DFT results

- Cu2BrCl (P-4m2, no. 115): GGA-PBE ΔH_mix relative to CuBr (F-43m) and CuCl (F-43m) 3.895 meV per atom